Computed values

compound  space group  method  result
AuAgLaSi2  I-4m2  r2SCAN  ωp 4.53 eV; Fermi velocity vF (rms) 7.63 ×10⁵ m/s; ρ0λ product 19.0 ×10⁻¹⁶ Ω m²; minimum plasma frequency 4.41 eV; maximum plasma frequency 4.59 eV; electrical resistivity times electron mean free path (ρ·λ) for transport along the best axis 17.5 ×10⁻¹⁶ Ω m²
Cu2NiTa  Pmmn  r2SCAN  ωp 4.02 eV; Fermi velocity vF (rms) 3.98 ×10⁵ m/s; ρ0λ product 12.9 ×10⁻¹⁶ Ω m²; minimum plasma frequency 2.53 eV; maximum plasma frequency 5.32 eV; electrical resistivity times electron mean free path (ρ·λ) for transport along the best axis 7.83 ×10⁻¹⁶ Ω m²
Ni2Ge  P4/nmm  r2SCAN  ωp 3.13 eV; Fermi velocity vF (rms) 3.94 ×10⁵ m/s; ρ0λ product 23.3 ×10⁻¹⁶ Ω m²; minimum plasma frequency 2.75 eV; maximum plasma frequency 3.30 eV; electrical resistivity times electron mean free path (ρ·λ) for transport along the best axis 20.0 ×10⁻¹⁶ Ω m²
Rh3Sb  Pm-3m  r2SCAN  ωp 3.58 eV; Fermi velocity vF (rms) 4.47 ×10⁵ m/s; ρ0λ product 17.4 ×10⁻¹⁶ Ω m²
MgRuO4  P21/c  r2SCAN  ωp 0.67 eV; Fermi velocity vF (rms) 1.30 ×10⁵ m/s; ρ0λ product 164 ×10⁻¹⁶ Ω m²; minimum plasma frequency 0.58 eV; maximum plasma frequency 0.78 eV; electrical resistivity times electron mean free path (ρ·λ) for transport along the best axis 116 ×10⁻¹⁶ Ω m²
LaCoAl6  P4/mmm  r2SCAN  ωp 4.27 eV; Fermi velocity vF (rms) 5.57 ×10⁵ m/s; ρ0λ product 16.2 ×10⁻¹⁶ Ω m²; minimum plasma frequency 3.58 eV; maximum plasma frequency 4.58 eV; electrical resistivity times electron mean free path (ρ·λ) for transport along the best axis 14.3 ×10⁻¹⁶ Ω m²
ordered Hf0.5Ti0.5Cu  Pmmn  r2SCAN  ωp 3.41 eV; Fermi velocity vF (rms) 3.61 ×10⁵ m/s; ρ0λ product 17.3 ×10⁻¹⁶ Ω m²; minimum plasma frequency 3.07 eV; maximum plasma frequency 3.87 eV; electrical resistivity times electron mean free path (ρ·λ) for transport along the best axis 15.4 ×10⁻¹⁶ Ω m²
La3AlSi2  Pnma  r2SCAN  ωp 1.24 eV; Fermi velocity vF (rms) 1.61 ×10⁵ m/s; ρ0λ product 55.4 ×10⁻¹⁶ Ω m²; minimum plasma frequency 0.94 eV; maximum plasma frequency 1.59 eV; electrical resistivity times electron mean free path (ρ·λ) for transport along the best axis 35.8 ×10⁻¹⁶ Ω m²
GaPtMnTi  F-43m  r2SCAN  ωp 2.08 eV; Fermi velocity vF (rms) 1.94 ×10⁵ m/s; ρ0λ product 23.8 ×10⁻¹⁶ Ω m²
SnCo2Zr2  Cmmm  r2SCAN  ωp 3.04 eV; Fermi velocity vF (rms) 3.02 ×10⁵ m/s; ρ0λ product 17.8 ×10⁻¹⁶ Ω m²; minimum plasma frequency 2.04 eV; maximum plasma frequency 3.85 eV; electrical resistivity times electron mean free path (ρ·λ) for transport along the best axis 11.3 ×10⁻¹⁶ Ω m²
NdNiGa  Pnma  r2SCAN  ωp 2.72 eV; Fermi velocity vF (rms) 2.96 ×10⁵ m/s; ρ0λ product 21.3 ×10⁻¹⁶ Ω m²; minimum plasma frequency 2.66 eV; maximum plasma frequency 2.79 eV; electrical resistivity times electron mean free path (ρ·λ) for transport along the best axis 20.4 ×10⁻¹⁶ Ω m²
Bi3SnPt4Ba2  P-4m2  r²SCAN+rVV10  ωp 3.95 eV; Fermi velocity vF (rms) 5.20 ×10⁵ m/s; ρ0λ product 17.6 ×10⁻¹⁶ Ω m²; minimum plasma frequency 2.30 eV; maximum plasma frequency 4.56 eV; electrical resistivity times electron mean free path (ρ·λ) for transport along the best axis 13.8 ×10⁻¹⁶ Ω m²